| formula | space group | system | functional | result |
|---|---|---|---|---|
| Ir4 Ti3 | I4/mmm, #139 | - | PET-OMat-S (machine-learned potential) | elastic constant C11 184.9 GPa; elastic constant C12 196.3 GPa; elastic constant C13 186.3 GPa; elastic constant C33 243.2 GPa; elastic constant C44 49.68 GPa |
| Cl1 Ga3 Na4 O12 Si3 | P-43n, #218 | at T = 600 K | r2SCAN | κL 2.0 W m-1 K-1; monoisotopic lattice thermal conductivity 2.0 W m-1 K-1; lattice contribution to the thermal conductivity with 100 nm grains 1.6 W m-1 K-1; lattice contribution to the thermal diffusivity 0.84 mm²/s; ρc_v 2.39 MJ/(m³ K); heat-capacity-weighted anharmonic linewidth-to-frequency ratio in percent 5.5 |
| Fe1 Ru1 Si2 | P4/mmm, #123 | - | r2SCAN | minimum Fe–Si interatomic distance 2.41 angstrom; minimum Ru–Si interatomic distance 2.50 angstrom |
| Au2 Ga1 Sc3 | P4/mmm, #123 | - | r2SCAN | G-modulus 41.0 GPa; modulus of elasticity 109 GPa; Poisson's coefficient ν 0.33; ρ_calc 8.64 g/cm^3; inverse volume compressibility 104 GPa; universal anisotropy index A^U 0.94 |